| Crystal | Space group | Functional | Result |
|---|---|---|---|
| ZnCdC2O6 | R-3 | MACE-MPA-0 (machine-learned potential) | volume of the unit cell (hexagonal axes, 30 atoms) 326.7 Å³ |
| calcite-type InBO3 | - | PET-MAD-S 1.6 (machine-learned potential) | unit cell volume (hexagonal axes, Z = 6) 314.7 Å³ |
| Ti8GaN4 | I4/m | DFT (r2SCAN) | cell volume V (Z = 2) 324.5 Å³ |
| Nb2IrGe2 | P4/mbm | DFT-PBEsol | unit-cell volume (Z = 2) 158.4 Å³ |
| perovskite-type RbNbO3 | Amm2 | DFT-PBEsol | unit-cell volume (Z = 2) 134.4 Å³; volume per atom 13.44 Å³ |
| FeF3 | P42/mnm | r2SCAN+U | cell volume (Z = 4) 204.5 Å³ |
| Cd3Hg2S4Te | Imm2 | DFT (LDA) | unit-cell volume 524.2 Å³; number of atoms in the cell 20 |
| Tl2PbZrTe4 | C2/c | r2SCAN+rVV10 | unit cell volume (Z = 4) 1066 Å³; volume per atom 33.32 Å³ |
| Lu2CBr | P63/mmc | DFT (r2SCAN) | conventional cell volume (Z = 2) 152.8 Å³ |
| LaSbIn2O6 | P-3m1 | PET-OMAD-S (machine-learned potential) | cell volume 152.5 Å³; number of atoms in the cell 10 |
| IrPtRh4Ni2Al8 | Imm2 | DFT-PBEsol | unit cell volume (32 atoms) 420.8 Å³ |
| CsRbSnI6 | F-43m | PBE+D3(BJ) | conventional cell volume 1550 Å³; number of atoms in the cell 36; volume per atom 43.07 Å³ |
| KInO2 | R-3m | PBEsol+D3 | cell volume V (hexagonal axes) 170.8 Å³; number of formula units Z 3 |
| YRhTe | F-43m | DFT (LDA) | unit cell volume (Z = 4) 260.4 Å³ |
| Fr2LiOs(CN)6 | Fm-3m | r2SCAN+rVV10 | volume of the conventional unit cell (64 atoms) 1213 Å³; volume per atom 18.96 Å³ |
| CsCl-type NH4Cl | P-43m | r2SCAN0 | unit-cell volume 56.16 Å³; number of atoms in the cell 6; volume per atom 9.360 Å³ |
| scheelite LiYF4 | - | vdW-DF2 | unit-cell volume 302.2 Å³; number of formula units Z 4 |
| InGaAlAs3 | Pmn21 | PET-OMAD-S (machine-learned potential) | cell volume V (12 atoms) 293.8 Å³ |
| InGaAlP3 | Cm | DFT (r2SCAN) | unit-cell volume 265.4 Å³; number of formula units Z 2 |
| La2Ir2Cd | C2/c | DFT (r2SCAN) | unit cell volume (Z = 4) 474.4 Å³; volume per atom 23.72 Å³ |
| YSc2Ni3 | P4/mmm | DFT-PBEsol | volume of the conventional unit cell 97.67 Å³; number of formula units Z 1 |
| Be3Rh2I12 | P622 | DFT (r2SCAN) | cell volume V (Z = 1) 922.6 Å³ |
| ThCu2Sn | P63/mmc | DFT (r2SCAN) | unit-cell volume (Z = 2) 159.6 Å³ |
| PtB | P63/mmc | WC | cell volume (4 atoms) 43.52 Å³; volume per atom 10.88 Å³ |
| BaMnN2 | Cmce | DFT (r2SCAN) | cell volume (32 atoms) 514.6 Å³; volume per atom 16.08 Å³ |
| InAlSi2Se6 | I4/mcm | r2SCAN+rVV10 | unit cell volume 1142 Å³; number of atoms in the cell 40 |
| Cs2LiMnCl6 | Fm-3m | TPSS | conventional cell volume 1060 Å³; number of atoms in the cell 40 |
| Zn2In2Al7P9 | Imm2 | r2SCAN+rVV10 | unit cell volume (Z = 2) 854.0 Å³ |
| Sc2Te2Se | R-3m | DFT (r2SCAN) | cell volume V (hexagonal axes) 427.3 Å³; number of atoms in the cell 15 |
| Ag2GaSe3 | Cc | r2SCAN+rVV10 | unit cell volume 595.0 Å³; number of formula units Z 4 |
| Co4PtNi | P6/mmm | EAM (force field) | unit-cell volume 68.83 Å³; number of atoms in the cell 6 |
| MgIr2O6 | Cmmm | DFT (r2SCAN) | unit cell volume 386.3 Å³; number of formula units Z 4; volume per atom 10.73 Å³ |